HSE06+SOC run on Cs2LiScCl6 [R-3m], holes finished: highest power factor over relaxation time (300 K) = 9.5 ×10¹⁰ W/(m K² s), highest power factor over relaxation time (600 K) = 18 ×10¹⁰ W/(m K² s), highest power factor over relaxation time (900 K) = 22 ×10¹⁰ W/(m K² s)
r2SCAN+SOC run on γ-Y2Si2O7, conduction-band electrons finished: highest power factor over relaxation time (300 K) = 3.0 ×10¹⁰ W/(m K² s), highest power factor over relaxation time (600 K) = 8.2 ×10¹⁰ W/(m K² s)
HSE06+SOC run on Nb2Ir2InSb [I-42d, tetragonal], valence-band holes finished: highest power factor over relaxation time (with a coefficient of at least 100 microvolt per K, 300 K) = 5.9 ×10¹⁰ W/(m K² s), highest power factor over relaxation time (with a coefficient of at least 100 microvolt per K, 600 K) = 24 ×10¹⁰ W/(m K² s)
HSE06+SOC run on enargite-type Cu3PS4, conduction-band electrons finished: highest power factor over relaxation time (300 K) = 20 ×10¹⁰ W/(m K² s), highest power factor over relaxation time (600 K) = 41 ×10¹⁰ W/(m K² s), highest power factor over relaxation time (900 K) = 56 ×10¹⁰ W/(m K² s)
r2SCAN+SOC run on CaMgNiH4 [P2_13, cubic], valence-band holes finished: highest power factor over relaxation time (300 K) = 33 ×10¹⁰ W/(m K² s), highest power factor over relaxation time (600 K) = 39 ×10¹⁰ W/(m K² s), highest power factor over relaxation time (900 K) = 41 ×10¹⁰ W/(m K² s)
r2SCAN+SOC run on HfSnO4 [I4_1md, tetragonal], valence-band holes finished: highest power factor over relaxation time (300 K) = 5.4 ×10¹⁰ W/(m K² s), highest power factor over relaxation time (600 K) = 14 ×10¹⁰ W/(m K² s), highest power factor over relaxation time (900 K) = 25 ×10¹⁰ W/(m K² s)
HSE06+SOC run on Ba3MgNb2O9 [P-3m1, trigonal], valence-band holes finished: highest power factor over relaxation time (300 K) = 35 ×10¹⁰ W/(m K² s), highest power factor over relaxation time (600 K) = 56 ×10¹⁰ W/(m K² s), highest power factor over relaxation time (900 K) = 64 ×10¹⁰ W/(m K² s)
r2SCAN+SOC run on MoO2Cl2·H2O [Pmn2_1, orthorhombic], valence-band holes finished: highest power factor over relaxation time (300 K) = 21 ×10¹⁰ W/(m K² s), highest power factor over relaxation time (600 K) = 27 ×10¹⁰ W/(m K² s), highest power factor over relaxation time (900 K) = 26 ×10¹⁰ W/(m K² s)